Calculated properties

TiAlB₄ in P6/mmm was studied in r²SCAN with the coupling to phonons, where its r2SCAN Sommerfeld coefficient equals 5.70 mJ/(mol K²).

Within r²SCAN with the coupling to phonons, orthorhombic CaNbO₃ is found to have a r2SCAN Sommerfeld coefficient of 5.08 mJ/(mol K²).